Simulation summary

Formula & Space group & Theory & Result \\
\hline
cesium neptunium sulfide Cs$_{4}$NpS$_{4}$ & I$\bar{4}$2m & r²SCAN+rVV10 & quadrupole coupling size (S) 5.77 MHz; highest NQR line (S) 2.89 MHz \\
tantalum copper sulfide Ta$_{5}$CuS & F$\bar{4}$3m & r²SCAN & quadrupole coupling size (S) 3.14 MHz; highest NQR line (S) 1.57 MHz \\
Mg$_{2}$NiPt intermetallic & Cmmm & r²SCAN & quadrupole coupling size (Ni) 3.79 MHz; highest NQR line (Ni) 2.04 MHz \\
lithium strontium plutonium chloride LiSrPuCl$_{6}$ & P$\bar{3}$1c & r²SCAN+U & quadrupole coupling size (Sr) 2.55 MHz; highest NQR line (Sr) 0.424 MHz; field gradient Vzz (Cl) -4.22 ×10²¹ V/m²; field gradient's asymmetry (Cl) 0.91; quadrupole coupling size (Cl) 8.34 MHz; highest NQR line (Cl) 4.71 MHz \\
zirconium manganese germanide Zr$_{2}$Mn$_{3}$Ge & C2/m & r²SCAN & quadrupole coupling size (Ge) 10.9 MHz; highest NQR line (Ge) 1.81 MHz \\
C$_{15}$H$_{16}$BrNO$_{4}$ & P2$_{1}$ & r²SCAN+rVV10 & quadrupole coupling size (Br) 561 MHz; highest NQR line (Br) 281 MHz \\
Mn$_{2}$Pd$_{3}$Cu$_{2}$ intermetallic & C2/m & r²SCAN & quadrupole coupling size (Cu) 4.20 MHz; highest NQR line (Cu) 2.39 MHz \\
magnesium ruthenium iridium boride Mg$_{2}$RuIr$_{5}$B$_{2}$ & P4/mbm & r²SCAN & quadrupole coupling size (Ru) 36.5 MHz; highest NQR line (Ru) 10.9 MHz; field gradient Vzz (B) 0.34 ×10²¹ V/m²; quadrupole coupling size (B) 0.339 MHz; highest NQR line (B) 0.170 MHz \\
LiGeSbF$_{6}$ & P3 & r²SCAN+rVV10 & quadrupole coupling size (Ge) 81.3 MHz; highest NQR line (Ge) 13.6 MHz; field gradient Vzz (Sb) -37.7 ×10²¹ V/m²; field gradient's asymmetry (Sb) 0.00; quadrupole coupling size (Sb) 495 MHz; highest NQR line (Sb) 148 MHz \\
TiAuZn4 & P6/mmm & r²SCAN & quadrupole coupling size (Zn) 14.4 MHz; highest NQR line (Zn) 4.31 MHz \\
Sr2CuAu3Al4 & P-4m2 & r²SCAN & quadrupole coupling size (Cu) 5.94 MHz; highest NQR line (Cu) 2.97 MHz \\
Ni5Zn2Al & I4/mmm & r²SCAN & quadrupole coupling size (Al) 0.336 MHz; highest NQR line (Al) 0.101 MHz \\